DFT results

Ta10CuPd in P-1 was studied in EAM (force field), where its unit cell volume equals 210.2 Å³ and its number of atoms in the cell equals 12. Within GGA-PBE, Sr2MnPtO6 in P4/mmm is found to have a unit-cell volume (Z = 1) of 123.2 Å³. Within r2SCAN meta-GGA, Bi2Te2Se in P21/m is found to have a volume of the unit cell of 341.3 Å³ and a number of formula units Z of 2. Within r2SCAN meta-GGA, SrIn2Ge2 in P-3m1 is found to have a unit cell volume of 133.7 Å³, a number of formula units Z of 1 and a volume per atom of 26.74 Å³. Li2ReN3 in Imm2 was studied in GGA-PBE, where its unit cell volume (12 atoms) equals 148.8 Å³. Within PET-MAD-S 1.6 (machine-learned potential), Ta3Pb in I-42m is found to have a volume of the unit cell of 640.4 Å³ and a number of formula units Z of 8. Zr4Co3NiSi4 in Pm was studied in PET-OMat-S (machine-learned potential), where its volume of the conventional unit cell (Z = 1) equals 178.6 Å³. Sc6Co2Al in Immm was studied in r2SCAN meta-GGA, where its cell volume V (Z = 4) equals 704.9 Å³. Ni5GeTe2 in I4/mmm was studied in r2SCAN meta-GGA, where its unit cell volume equals 264.6 Å³, its number of atoms in the cell equals 16 and its volume per atom equals 16.54 Å³. Au2Ag in P-3m1 was studied in EAM (force field), where its unit cell volume (3 atoms) equals 50.63 Å³. Within r2SCAN+D4, Si5Te8I2Br2 in P1 is found to have a volume of the conventional unit cell (17 atoms) of 627.0 Å³. Within r2SCAN meta-GGA, Ce4OS4Cl2 in Cmc21 is found to have a unit cell volume of 1037 Å³ and a number of atoms in the cell of 44.